Simulation summary

Crystal, Space group, Method, Result
Ga4 Se1 Te3, P3m1, DFT (LDA), unit cell volume 219.5 Å³; number of atoms in the cell 8; volume per atom 27.44 Å³
Ba1 F1 Sb1 Se2, P-1, r²SCAN+rVV10, unit cell volume 541.2 Å³; number of formula units Z 4
CdMoF6, R-3, PET-OMat-S (machine-learned potential), "cell volume V (hexagonal axes, Z = 3) 406.1 Å³"
Ga1 O6 Sc1 W1, P-31c, DFT-r2SCAN, cell volume V (Z = 2) 201.7 Å³; volume per atom 11.20 Å³